Calculated properties

## Sc3Hf2ZrIr6 (Cmmm, #65)
DFT-HSE06 results
computed band gap: 0.00 eV

## In2AuSb (Amm2)
DFT-HSE06 results
computed band gap: 0.00 eV

## FeGe(OH)6 (P1, #1)
PBE+U results
computed band gap: 2.65 eV

## Sb3AsS2Se4 (Cm, #8)
SCAN0 results
computed band gap: 1.17 eV

## BaZn2SbAs (P4/nmm, #129)
DFT-HSE06 results
computed band gap: 0.00 eV

## Sr3Ga3Ge2TaO14 (P321, #150)
DD-RSH-CAM results
computed band gap: 7.37 eV

## LaMg3Sb3 (R-3, #148)
DFT-HSE06 results
computed band gap: 1.14 eV

## Tl2HgSnS4 (I-42m, #121)
DFT-HSE06 results
computed band gap: 1.50 eV

## FeAuBrCl3 (P1, #1)
DFT-HSE06 results
computed band gap: 2.48 eV

## LaNiSi2 (Cmcm, #63)
DFT-r2SCAN results
computed band gap: 0.00 eV

## Eu(BF4)Cl (Pmn21, #31)
DFT-HSE06 results
computed band gap: 4.82 eV

## BaO2 (C2/m, #12), on the lattice of SrO2
DFT-PBEsol results
computed band gap: 1.78 eV

## Ba2SrIn2As4 (C2/m), (010) surface, 6.5 Å film
DFT-HSE06 results
computed band gap: 0.44 eV

## K3La2AcSe6 (C2/m)
DFT-HSE06 results
computed band gap: 3.09 eV

## SrCa2Al4O9 (R32, #155)
GW (G0W0@PBE) results
computed band gap: 4.99 eV

## LaCuOTe (P4/nmm, #129)
DFT-r2SCAN results
computed band gap: 1.49 eV
experimental value: band gap 2.4 eV (indirect)

## Ba7GaBi2O2 (I4/mmm, #139), (100) surface, 7.9 Å film
AM05 results
computed band gap: 0.00 eV

## KBaCuBr4 (P21/m, #11)
DFT-HSE06 results
computed band gap: 3.96 eV

## 1T-PtS2
r²SCANh results
computed band gap: 1.89 eV
experimental value: band gap 0.95 eV

## half-Heusler HoNiBi
DFT-HSE06 results
remark: 4f levels left out
computed band gap: 0.29 eV

## CH4NaO7P2Sm (P21/c, #14)
DFT-HSE06 results
remark: 4f levels left out
computed band gap: 7.27 eV

## Sc2AlGaN4 (Pm, #6), at 5 GPa
DFT-HSE06 results
computed band gap: 2.83 eV

## AgCuMgSiTe4 (Pc, #7)
DD-r²SCANH with spin-orbit coupling results
computed band gap: 1.70 eV

## Hf3VTe8 (R-3m)
DFT-HSE06 results
computed band gap: 0.00 eV

## La2Au2Al (C2/m, #12)
DFT-r2SCAN results
computed band gap: 0.00 eV

## V7Cr (I4/mmm), -1.5% biaxial strain in the (001) plane
DFT (LDA) results
computed band gap: 0.00 eV

## Sr2Bi2Te5 (P-3m1, #164)
DFT-HSE06 results
computed band gap: 1.09 eV

## K3ErBi2S6 (C2/m, #12)
DFT-HSE06 results
remark: 4f levels left out
computed band gap: 2.81 eV

## V3O4F2 (P21)
DFT-HSE06 results
computed band gap: 1.44 eV

## La4N2Se3 (Pnma, #62)
DFT-HSE06 results
computed band gap: 2.33 eV

## CaRhPd2In4 (R-3m, #166)
DFT-r2SCAN results
computed band gap: 0.00 eV

## MgSc2Ti (Cmmm, #65)
DFT-HSE06 results
computed band gap: 0.00 eV